1. CdH2F4 (#70): G0W0@r2SCAN calculated band gap by G0W0 9.30 eV
2. BiY3CaSi3O13 (#147): G0W0@r2SCAN calculated band gap by G0W0 6.34 eV